Computed values

At the r2SCAN+rVV10 level, Ag3TeBr2Cl6 in C2/m shows a total magnetic moment of 0.44 μB per formula unit.
At the OFR2 level, MgCr5TeSe7 in R3m (remark: another spin order may be lower) shows a magnetic moment per formula unit of 16.00 μB.
According to HSEsol, TaNbO4 in C2/m has a magnetic moment per formula unit of 0.00 μB.
At the r2SCAN meta-GGA level, Mn3FeS4 in P-43m shows a total spin moment of 1.00 μB/formula unit.
According to r2SCAN meta-GGA, Bi2MoO6 in Cmce has a magnetic moment of 0.00 μB/formula unit.
At the optB86b-vdW level, monoclinic silver carbonate shows a total spin moment of 0.00 μB per formula unit.
According to DFT (PBEsol), KHg2F6 in R32 has a magnetic moment of 0.00 μB per formula unit.
At the r2SCAN meta-GGA level, Sc4Ag3Zn in P4/mmm shows a magnetic moment of 0.00 μB per formula unit.
At the DFT (PBEsol) level, MoCoNi2 in F-43m (remark: doubtful; another spin order may be lower) shows a magnetic moment of 0.56 μB per formula unit.
At the HSE06 hybrid DFT level, Bi12MnGa11O48 in Cmmm (remark: the magnetic order is undecided) shows a magnetic moment per formula unit of 3.00 μB.
According to r2SCAN meta-GGA, BaMg in Pm-3m has a magnetic moment per formula unit of 0.00 μB.
At the r2SCAN meta-GGA level, ScGa3Al2 in P4/mmm shows a magnetic moment of 0.00 μB per formula unit.
At the r2SCAN meta-GGA level, Hf3TaGa2 in Fmm2 shows a total spin moment of 0.00 μB per formula unit.
At the r2SCAN meta-GGA level, scandium chromite (ScCrO3) in R-3 shows a magnetic moment of 0.00 μB per formula unit.
According to r2SCAN+rVV10, ZrWSe4 in P312 has a magnetic moment per formula unit of 0.00 μB.
At the revTPSS level, TaW8 in I4/mmm shows a magnetic moment of 0.00 μB/formula unit.